First-principles data

LaInS2 in R3m
functional: r²SCAN+rVV10
electron DOS effective mass: 4.3 mₑ
effective density of states for electrons at T = 300 K: 2.2e+20 cm⁻³
energy separation between the two lowest conduction bands: 0.57 eV
effective mass of holes: 0.45 mₑ
DOS effective mass m*_DOS (holes): 0.46 mₑ
effective DOS Nv (T = 300 K): 7.7e+18 cm⁻³

Cs2PaI5Cl in I4mm
functional: r²SCAN+rVV10
electron DOS effective mass: 16 mₑ
effective density of states for electrons at T = 300 K: 1.6e+21 cm⁻³
energy distance to the next-lowest conduction band with the same spin orientation: 0.00 eV
DOS effective mass m*_DOS (holes): 20 mₑ
effective DOS Nv (T = 300 K): 2.3e+21 cm⁻³
splitting between the top valence band and the next same-spin band: 1.49 eV